Q: What does DFT (r2SCAN) give for SrNi5 [F-43m]?
A: The theoretical band gap is 0.00 eV.

Q: What does vdW-DF give for MoRuN [P4/nmm]?
A: The theoretical band gap is 0.00 eV.

Q: What does hybrid DFT (HSE06) give for calcite-type ScBO3?
A: The theoretical band gap is 6.37 eV.

Task: estimate the DFT (PBE) result for CsNa2Bi intermetallic [R-3m].
Answer: theoretical band gap 0.00 eV

Task: estimate the hybrid DFT (HSE06) result for Rb3GeS3 [C2/m].
Answer: theoretical band gap 3.35 eV

Task: estimate the DFT (PBE) result for ZrNbMo2 [Fm-3m].
Answer: theoretical band gap 0.00 eV

Task: estimate the hybrid DFT (HSE06) result for silver gold sulfide (Ag3Au5S4) [P-1].
Answer: theoretical band gap 1.79 eV

Q: What does r2SCAN0 give for PKU-5 (Al4B6O15)?
A: The theoretical band gap is 8.96 eV.

Q: What does DFT (PBE) give for a (001) film of TaSi2 (about 8 Å thick, with Al for the outermost Si)?
A: The theoretical band gap is 0.00 eV.

Q: What does r2SCAN+rVV10 give for Cs2AgCoF6 [Fm-3m]?
A: The theoretical band gap is 1.97 eV.

Q: What does hybrid DFT (HSE06) give for aluminum gallium fluoride (AlGaF6) [R-3]?
A: The theoretical band gap is 8.72 eV.

Q: What does r2SCAN+rVV10 give for Bi3Te3BrCl2 [P31m]?
A: The theoretical band gap is 1.51 eV.

Task: estimate the r2SCAN+rVV10 result for scandium chromium nitride (ScCr4N5) [I4/m].
Answer: theoretical band gap 0.61 eV

Task: estimate the hybrid DFT (HSE06) result for SnSiO4 [C2].
Answer: theoretical band gap 4.45 eV

Q: What does DFT (r2SCAN) give for calcium nickel copper carbide (Ca4Ni2CuC5) [C2/m]?
A: The theoretical band gap is 0.00 eV.

Q: What does HSE06+D3 give for thallium silver sulfide (TlAgS) [Pnma]?
A: The theoretical band gap is 1.23 eV.